Nb3CrAl2C2 in P3m1, Sn substituting for Al (15-fold site), 1 in 8 / DFT (r2SCAN) / substitution energy E$_{sub}$ 0.51 eV